AgZrMg (P4/nmm) was studied in MACE-MPA-0 (machine-learned potential), where its unit cell volume equals 123.7 Å³ and its number of formula units Z equals 2.

LaPd3In6 (Pmmn) was studied in r2SCAN, where its unit cell volume equals 442.2 Å³ and its number of formula units Z equals 2.

TaSrNO2 (P4mm) was studied in MS0, where its conventional cell volume equals 68.47 Å³, its number of atoms in the cell equals 5 and its volume per atom equals 13.69 Å³.

Cu2SeBr3 (C2/m) was studied in r2SCAN+rVV10, where its unit-cell volume (24 atoms) equals 635.5 Å³ and its volume per atom equals 26.48 Å³.

Within HSE06, NiIr (Pm-3m) (remark: doubtful: a missing or small moment may come from starting with too little spin, or none) is found to have a cell volume V (Z = 1) of 24.31 Å³.

Within r2SCAN, SnZr2GeSbTe (P4mm) is found to have a conventional cell volume of 275.4 Å³ and a number of atoms in the cell of 12.

Within r2SCAN, Rh2RaSi2 (I4/mmm) is found to have a unit cell volume (Z = 2) of 217.1 Å³.

Within MACE-MPA-0 (machine-learned potential), Co7Hf2 (C2/m) is found to have a unit cell volume (18 atoms) of 232.5 Å³ and a volume per atom of 12.92 Å³.

GaInB2As4 (P1) was studied in r2SCAN, where its cell volume equals 459.9 Å³ and its number of formula units Z equals 3.

PdCoFe6 (Amm2) was studied in PBEsol, where its unit-cell volume (Z = 2) equals 187.4 Å³.

Lu2Ba2O4Te (Cmmm) was studied in PBE, where its volume of the unit cell (Z = 2) equals 383.6 Å³.

CdPbSi2O7 (C2) was studied in revPBE, where its unit cell volume (22 atoms) equals 295.4 Å³.

Within rigid-ion Morse (force field), Ba2SrCaTi4O12 (I4/mmm) is found to have a cell volume V of 491.3 Å³, a number of atoms in the cell of 40 and a volume per atom of 12.28 Å³.

Within PBE, Nb is found to have a unit cell volume (2 atoms) of 36.41 Å³ and a volume per atom of 18.21 Å³.

stannite SnZnCu2S4 was studied in PBEsol, where its volume of the conventional unit cell equals 310.5 Å³ and its number of atoms in the cell equals 16.

VCa5O6 (C2/m) was studied in r2SCAN, where its volume of the conventional unit cell equals 312.2 Å³ and its number of formula units Z equals 2.

Cu3TaSe2S2 (Cmm2) was studied in PET-OMat-S (machine-learned potential), where its cell volume (16 atoms) equals 354.6 Å³.

ScI2 (P6_3mc) was studied in r2SCAN+rVV10, where its unit-cell volume (Z = 2) equals 198.4 Å³.

Ba6SiGeO2 (I-42m) was studied in MACE-MPA-0 (machine-learned potential), where its volume of the conventional unit cell equals 629.6 Å³ and its number of atoms in the cell equals 20.

TaMoCN (Pmm2) was studied in r2SCAN, where its unit-cell volume (4 atoms) equals 42.36 Å³ and its volume per atom equals 10.59 Å³.

Within r2SCAN+rVV10, Hg2B2O5 (C2/c) is found to have a unit-cell volume (36 atoms) of 473.4 Å³.

Al2CuRh (P2/m) was studied in PBEsol, where its volume of the unit cell (4 atoms) equals 53.95 Å³.

LuIr4B4 (P42/n) was studied in r2SCAN, where its volume of the conventional unit cell equals 212.0 Å³ and its number of formula units Z equals 2.

Within LAK, OsP4 (C222_1) is found to have a unit-cell volume of 317.2 Å³, a number of formula units Z of 4 and a volume per atom of 15.86 Å³.